## Ir2B3 (space group P63/mmc)
SCAN results
unit cell volume: 99.96 Å³
number of formula units Z: 2

## Pb3GeO (space group Imma)
DFT-r2SCAN results
unit cell volume (Z = 4): 486.9 Å³